We ran r2SCAN+rVV10 on CaBi5 (Cmmm) and found that its ω_p is 5.16 eV, its rms band velocity at the Fermi level is 8.16 ×10⁵ m/s, its resistivity–mean free path product (ρλ) is 16.5 ×10⁻¹⁶ Ω m², its ω_p,min is 4.47 eV, its max. plasma freq. is 5.75 eV and its resistivity × MFP along the best axis is 14.5 ×10⁻¹⁶ Ω m².
We ran r2SCAN on RuVAs (P-62m, no. 189) and found that its ω_p is 1.98 eV, its rms band velocity at the Fermi level is 1.97 ×10⁵ m/s, its resistivity–mean free path product (ρλ) is 28.4 ×10⁻¹⁶ Ω m², its ω_p,min is 1.51 eV, its max. plasma freq. is 2.67 eV and its resistivity × MFP along the best axis is 19.3 ×10⁻¹⁶ Ω m².
We ran r2SCAN on Th3Ge2 (P4/mbm) and found that its ω_p is 2.89 eV, its rms band velocity at the Fermi level is 3.22 ×10⁵ m/s, its resistivity–mean free path product (ρλ) is 21.1 ×10⁻¹⁶ Ω m², its ω_p,min is 2.65 eV, its max. plasma freq. is 3.01 eV and its resistivity × MFP along the best axis is 19.9 ×10⁻¹⁶ Ω m².
When Ca8Pd2Au (Cm) is calculated with r2SCAN, the ω_p is 2.56 eV, the rms band velocity at the Fermi level is 3.56 ×10⁵ m/s, the resistivity–mean free path product (ρλ) is 28.3 ×10⁻¹⁶ Ω m², the ω_p,min is 2.55 eV, the max. plasma freq. is 2.58 eV and the resistivity × MFP along the best axis is 27.6 ×10⁻¹⁶ Ω m².
When AgMg5 (P-62m, no. 189) is calculated with r2SCAN, the ω_p is 5.84 eV, the rms band velocity at the Fermi level is 10.0 ×10⁵ m/s, the resistivity–mean free path product (ρλ) is 15.2 ×10⁻¹⁶ Ω m², the ω_p,min is 5.47 eV, the max. plasma freq. is 6.52 eV and the resistivity × MFP along the best axis is 12.8 ×10⁻¹⁶ Ω m².
We ran r2SCAN on AlAuNd (Pnma, no. 62) and found that its ω_p is 3.12 eV, its rms band velocity at the Fermi level is 3.35 ×10⁵ m/s, its resistivity–mean free path product (ρλ) is 18.4 ×10⁻¹⁶ Ω m², its ω_p,min is 2.69 eV, its max. plasma freq. is 3.78 eV and its resistivity × MFP along the best axis is 12.5 ×10⁻¹⁶ Ω m².
When Al7Cu5Zr (Imm2, no. 44) is calculated with r2SCAN, the ω_p is 4.14 eV, the rms band velocity at the Fermi level is 6.40 ×10⁵ m/s, the resistivity–mean free path product (ρλ) is 19.7 ×10⁻¹⁶ Ω m², the ω_p,min is 3.54 eV, the max. plasma freq. is 4.96 eV and the resistivity × MFP along the best axis is 13.8 ×10⁻¹⁶ Ω m².
We ran r2SCAN on Ni8LaCaB2 (P6/mmm, no. 191) and found that its ω_p is 3.00 eV, its rms band velocity at the Fermi level is 3.80 ×10⁵ m/s, its resistivity–mean free path product (ρλ) is 21.6 ×10⁻¹⁶ Ω m², its ω_p,min is 2.13 eV, its max. plasma freq. is 4.24 eV and its resistivity × MFP along the best axis is 11.0 ×10⁻¹⁶ Ω m².
We ran r2SCAN+rVV10 on MnNiTeS (R3m, no. 160) and found that its ω_p is 3.10 eV, its rms band velocity at the Fermi level is 4.27 ×10⁵ m/s, its resistivity–mean free path product (ρλ) is 23.0 ×10⁻¹⁶ Ω m², its ω_p,min is 0.61 eV, its max. plasma freq. is 3.77 eV and its resistivity × MFP along the best axis is 15.6 ×10⁻¹⁶ Ω m².
When PdPt8Cu2 (C2/m) is calculated with r2SCAN, the ω_p is 3.54 eV, the rms band velocity at the Fermi level is 2.50 ×10⁵ m/s, the resistivity–mean free path product (ρλ) is 11.7 ×10⁻¹⁶ Ω m², the ω_p,min is 3.38 eV, the max. plasma freq. is 3.63 eV and the resistivity × MFP along the best axis is 10.4 ×10⁻¹⁶ Ω m².
We ran r2SCAN on In3Rh2Ni (P-3m1, no. 164) and found that its ω_p is 4.47 eV, its rms band velocity at the Fermi level is 4.91 ×10⁵ m/s, its resistivity–mean free path product (ρλ) is 14.0 ×10⁻¹⁶ Ω m², its ω_p,min is 4.22 eV, its max. plasma freq. is 4.59 eV and its resistivity × MFP along the best axis is 12.8 ×10⁻¹⁶ Ω m².
When AgAu5Zn3 (P63/mcm) is calculated with r2SCAN, the ω_p is 7.79 eV, the rms band velocity at the Fermi level is 11.9 ×10⁵ m/s, the resistivity–mean free path product (ρλ) is 10.1 ×10⁻¹⁶ Ω m², the ω_p,min is 7.24 eV, the max. plasma freq. is 8.05 eV and the resistivity × MFP along the best axis is 9.89 ×10⁻¹⁶ Ω m².